WGeSi (space group C2/m, monoclinic) by PET-MAD-S 1.6 (machine-learned potential) -> volume of the conventional unit cell 170.3 Å³, number of formula units Z 4, volume per atom 14.19 Å³
RuSb3 (space group Im-3) by r2SCAN meta-GGA -> volume of the conventional unit cell (Z = 8) 811.5 Å³
Ni₂In₉ (space group P6/mmm, hexagonal) by r2SCAN+rVV10 -> volume of the conventional unit cell (Z = 1) 272.8 Å³
Y₃Ag₂Al (space group P4/mmm, tetragonal) by r2SCAN meta-GGA -> volume of the conventional unit cell (6 atoms) 142.4 Å³
SrEuAs₂ (space group P-62m, hexagonal) by r2SCAN+rVV10 -> volume of the conventional unit cell 351.0 Å³, number of atoms in the cell 12
Hf₂TiSiO₈ (space group I-4m2, tetragonal) by MACE-MPA-0 (machine-learned potential) -> volume of the conventional unit cell 281.7 Å³, number of formula units Z 2
B11 ZrAg (space group P4/nmm) by rVV10 -> volume of the conventional unit cell (4 atoms) 82.46 Å³, volume per atom 20.62 Å³
Y₈Co₃IrPd₂ (space group Pm, monoclinic) by HISS -> volume of the conventional unit cell 306.5 Å³, number of atoms in the cell 14
CuSi (space group P6₃/mmc, hexagonal) by r2SCAN meta-GGA -> volume of the conventional unit cell 67.09 Å³, number of formula units Z 2
KIr₂GeP (space group I4mm, tetragonal) by r2SCAN meta-GGA -> volume of the conventional unit cell (10 atoms) 214.2 Å³
KNaBaSn (space group F-43m, cubic) by DFT (PBEsol) -> volume of the conventional unit cell 551.1 Å³, number of atoms in the cell 16
NaBTiO₄ (space group I-4, tetragonal) by r2SCAN+D3(BJ)-ATM -> volume of the conventional unit cell (14 atoms) 174.5 Å³
Hf2TiSnTe8 (space group P2/m) by rev-vdW-DF2 -> volume of the conventional unit cell (Z = 1) 361.2 Å³, volume per atom 30.10 Å³
CrNi7 (space group Fm-3m) by r2SCAN meta-GGA -> volume of the conventional unit cell 345.6 Å³, number of formula units Z 4
AuAlS₂ (space group P2/c, monoclinic) by PET-OMat-S+D3(BJ) (machine-learned potential) -> volume of the conventional unit cell (8 atoms) 147.4 Å³
Ga8RuTa7F48 (space group P1) by r2SCAN meta-GGA -> volume of the conventional unit cell 1012 Å³, number of formula units Z 1